- Sc4Pd7Ge6 (space group Im-3m): DFT-r2SCAN atomic volume 16.6 Å³ per atom
- VNiC (space group P-1): DFT-r2SCAN atomic volume 9.7 Å³ per atom
- Ca4LaGa5 (space group P4/mmm): DFT-r2SCAN occupation n_4p per Ga atom 2.5, mean energy of the filled gallium 4p states measured from the Fermi level -1.45 eV
- AlGeO3 (space group P-31m), point defect v_Ge, in the growth that favours it most: r2SCAN with HSE06 band edges defect formation energy of the +3 charge state for EF at the valence band edge 6.76 eV, defect formation energy of the +2 charge state for EF at the valence band edge 6.53 eV, defect formation energy of the +1 charge state for EF at the valence band edge 6.43 eV, defect formation energy of the 0 charge state for EF at the valence band edge 8.06 eV, defect formation energy of the -3 charge state for EF at the valence band edge 14.48 eV
- Cs3PaPu2S6 (space group C2/m): r2SCAN+rVV10 magnetic polarization J 0.39 T, spin polarization P at the Fermi energy 100 %
- BaPd2Si (space group Cmcm): DFT-r2SCAN atomic volume 22.6 Å³ per atom
- C18H20N2NiO4 (space group P-1): r2SCAN+rVV10 bulk modulus K 14 GPa
- ordered BaCuAs0.5P0.5 (space group P-6m2): DFT-r2SCAN ⟨q_Bader⟩(Ba) 1.30 e, ⟨q_Bader⟩(Cu) -0.04 e, ⟨q_Bader⟩(As) -1.21 e, ⟨q_Bader⟩(P) -1.31 e
- ZrMoN2(101) surface (space group Pnma): the study of adsorption in HSE06+D4 (starting from r2SCAN's structures) HSE06-D4 Ead of H -1.25 eV
- Sc2NiSn6 (space group Cmmm): DFT-r2SCAN lightness (L*) 81, CIELAB a* 1, b* value 1, CIELAB chroma C* 1
- SrPdRhGe2 (space group I-4m2): DFT-HSE06 theoretical electronic band gap 0.00 eV
- SrGa3Al4 (space group P4/mmm): DFT-r2SCAN intraband plasma frequency 4.67 eV, root-mean-square Fermi velocity 9.83 ×10⁵ m/s, ρ·λ 24.7 ×10⁻¹⁶ Ω m², smallest intraband plasma frequency 2.16 eV, plasma frequency along the direction where it is highest 5.52 eV, figure of merit ρλ along the optimal transport axis 18.7 ×10⁻¹⁶ Ω m²
- La2AgCuO2Se2 (space group P-4m2): DFT-r2SCAN ΔE_hull 29 meV/atom, E_coh 5.36 eV per atom, mass per unit volume 6.92 g/cm3
- PbRe2O8 (space group P31m): DFT-r2SCAN C11 66.1 GPa, C12 35.3 GPa, C13 13.3 GPa, C33 24.9 GPa, C44 12.9 GPa, C15 5.0 GPa
- Mg2MoB6 (space group P6/mmm): DFT-r2SCAN atomic volume 9.0 Å³ per atom
- CuIn4AlTe8 (space group P-42m): DFT-PBEsol min. optical phonon freq. at Γ (imag. as negative) 33.26 cm⁻¹